Calculated properties

| crystal | symmetry | functional | result |
|---|---|---|---|
| luzonite-type Ga$_{3}$AlAs$_{4}$ | - | DFT (PBEsol) | unit cell volume (8 atoms) 181.8 Å³ |
| Na$_{2}$SrZrCl$_{8}$ | P2/m, no. 10 | r2SCAN+rVV10 | cell volume (Z = 1) 328.7 Å³; volume per atom 27.39 Å³ |
| RaBe$_{2}$N$_{2}$ | I4/mcm, no. 140 | r2SCAN meta-GGA | cell volume 285.0 Å³; number of atoms in the cell 20 |
| Zn$_{5}$HgSTe$_{5}$ | Cm, no. 8 | DFT (PBE) | unit-cell volume (Z = 2) 703.4 Å³; volume per atom 29.31 Å³ |
| BaAg$_{6}$As$_{2}$ | P4/mmm, no. 123 | r2SCAN meta-GGA | cell volume (9 atoms) 189.0 Å³ |
| Al$_{3}$PAsSb | P3m1, no. 156 | PBE+D3 | unit cell volume 145.9 Å³; number of atoms in the cell 6; volume per atom 24.31 Å³ |
| Sc$_{2}$V$_{4}$O$_{9}$ | P-3c1, no. 165 | r2SCAN meta-GGA | unit cell volume (Z = 2) 317.4 Å³; volume per atom 10.58 Å³ |
| TaNbS$_{2}$Cl$_{2}$ | Pm, no. 6 | vdW-DF-cx | unit cell volume 113.8 Å³; number of atoms in the cell 6 |
| BaF$_{2}$ | P-62m, no. 189 | r2SCAN meta-GGA | cell volume 159.8 Å³; number of formula units Z 3 |
| TlVO$_{3}$ | Pbcm, no. 57 | r2SCAN meta-GGA | cell volume (Z = 4) 333.2 Å³ |
| Hg$_{3}$S$_{2}$Se | Imm2, no. 44 | Stillinger-Weber (force field) | unit-cell volume (12 atoms) 313.0 Å³ |
| BeCu2SiS4 | I-42m | DFT-LDA | unit-cell volume (Z = 2) 254.4 Å³ |
| γ-LiFeO$_{2}$ | I4$_{1}$/amd, no. 141 | r2SCAN+U | unit cell volume 143.2 Å³; number of formula units Z 4 |
| HfMnSb | Pnma, no. 62 | r2SCAN meta-GGA | cell volume V (12 atoms) 229.0 Å³; volume per atom 19.08 Å³ |
| Na2MgH4 | I4/mmm | r2SCAN+rVV10 | cell volume V 169.8 Å³; number of atoms in the cell 14 |
| MgCl$_{2}$ | P4$_{2}$/mnm, no. 136 | PET-MAD-S 1.6 (machine-learned potential) | volume of the unit cell 131.0 Å³; number of formula units Z 2 |